First-principles data

Task: estimate the DFT (PBEsol) result for Ni$_{2}$AgIn [P$\bar{6}$m2].
Answer: volume of the unit cell 189.8 Å³ and number of atoms in the cell 12

Q: What does r2SCAN meta-GGA give for Y3Co2Zn4 [P-6]?
A: The volume of the unit cell is 163.5 Å³, the number of atoms in the cell is 9 and the volume per atom is 18.17 Å³.

Q: What does r²SCAN+U give for Bi$_{17}$W$_{3}$O$_{33}$ [P1]?
A: The volume of the unit cell (53 atoms) is 853.8 Å³.

Q: What does r2SCAN meta-GGA give for VPd$_{6}$Ag [P4/mmm]?
A: The volume of the unit cell is 119.6 Å³, the number of formula units Z is 1 and the volume per atom is 14.95 Å³.

Task: estimate the DFT (PBEsol) result for MgCd$_{3}$Zn$_{2}$Te$_{6}$ [P3m1].
Answer: volume of the unit cell (Z = 1) 383.6 Å³ and volume per atom 31.97 Å³

Q: What does r²SCAN+rVV10 give for BaB3N3F2 [P321]?
A: The volume of the unit cell is 116.0 Å³ and the number of atoms in the cell is 9.

Q: What does MACE-MPA-0 (machine-learned potential) give for Mn$_{3}$Sn [P6$_{3}$/mmc]?
A: The volume of the unit cell is 111.2 Å³ and the number of atoms in the cell is 8.

Task: estimate the AM05 result for ordered InSnSb$_{0.25}$As$_{0.75}$ [P$\bar{4}$3m].
Answer: volume of the unit cell 345.5 Å³ and number of atoms in the cell 12

Task: estimate the PET-MAD-S 1.6 (machine-learned potential) result for SiGe [P$\bar{3}$m1].
Answer: volume of the unit cell 85.67 Å³ and number of formula units Z 2

Task: estimate the HSE06+D3 result for RhTe$_{6}$Cl$_{3}$ [R$\bar{3}$c].
Answer: volume of the unit cell (hexagonal axes) 1632 Å³ and number of formula units Z 6

Q: What does r2SCAN meta-GGA give for Li$_{2}$WO$_{4}$ [R$\bar{3}$]?
A: The volume of the unit cell (hexagonal axes) is 1701 Å³ and the number of formula units Z is 18.

Q: What does DFT (PBEsol) give for Au2SnSe3 [Imm2]?
A: The volume of the unit cell (Z = 2) is 318.9 Å³.

Task: estimate the r²SCAN+rVV10 result for Cd4SiS4Cl4 [F-43m].
Answer: volume of the unit cell 1154 Å³, number of formula units Z 4 and volume per atom 22.20 Å³

Task: estimate the HSE06 hybrid DFT result for Ta$_{2}$Ag [I4/mmm].
Answer: volume of the unit cell 106.5 Å³ and number of atoms in the cell 6

Task: estimate the GFN1-xTB (tight binding) result for PbSi$_{3}$C$_{4}$ [Amm2].
Answer: volume of the unit cell (Z = 2) 200.2 Å³

Q: What does DFT (PBE) give for Gd2Pd2Pb [P4/mbm]?
A: The volume of the unit cell is 234.2 Å³ and the number of formula units Z is 2.

Q: What does rev-vdW-DF2 give for BN [P$\bar{6}$m2]?
A: The volume of the unit cell (4 atoms) is 35.65 Å³.

Task: estimate the MACE-MPA-0 (machine-learned potential) result for RhCo [R$\bar{3}$m].
Answer: volume of the unit cell (hexagonal axes, 12 atoms) 154.6 Å³

Task: estimate the BLYP result for orthoferrite YbFeO$_{3}$ [Pnma].
Answer: volume of the unit cell 231.0 Å³, number of atoms in the cell 20 and volume per atom 11.55 Å³

Q: What does PET-OMat-S (machine-learned potential) give for ScAlO$_{3}$ [R3c]?
A: The volume of the unit cell (hexagonal axes) is 301.1 Å³ and the number of atoms in the cell is 30.

Task: estimate the r²SCAN+D3(BJ) result for ordered TiSnS$_{2.5}$Se$_{1.5}$ [Pm].
Answer: volume of the unit cell (12 atoms) 269.7 Å³

Task: estimate the DFT (PBE) result for BaCaSn [Pnma].
Answer: volume of the unit cell 461.3 Å³ and number of formula units Z 4

Task: estimate the r²SCAN+rVV10 result for Sc$_{2}$BiTe [Pbcm].
Answer: volume of the unit cell (16 atoms) 422.4 Å³

Task: estimate the PET-OMAD-S+D3(BJ) (machine-learned potential) result for Ag$_{2}$HgSnSe$_{3}$S [Cm].
Answer: volume of the unit cell (Z = 2) 404.9 Å³